First-principles data

RbTl2VCl5 in Immm, no. 71 by HSE06 -> computed band gap 3.5 eV
Sr2CaO3 in P-3m1, at 600 K by r2SCAN -> frequency below which heat is carried (50%) 75 cm-1, frequency below which heat is carried (90%) 206 cm-1
PdCu8, (100) film, about 12 Å thick ({110} on the underlying cubic axes), with Au for the outermost Cu by PBEsol -> density of states within about 0.2 eV of the Fermi level 0.291 states/eV per atom
KBa2AcF8 in I-4m2 by r2SCAN + spin-orbit coupling -> r2SCAN gap with the coupling 7.28 eV
NaTmS2(10-14) on a CuGaS2(110) substrate by r2SCAN+rVV10 -> work of separation 0.675 J/m², shortest distance across 2.36 Å, interface dipole -1.62 eV
RuCo8S8 in I4/mmm, no. 139, Cl_S (4-fold site), 1 out of 16 by PBEsol -> substitution energy 1.1 eV
Rb3TaO4 in Pnma, no. 62 by HSE06 -> net moment 0.0 μB per atom
Ni5Rh2Pt2 in C2/m, no. 12 by r2SCAN -> states at the Fermi level 0.95 per eV per atom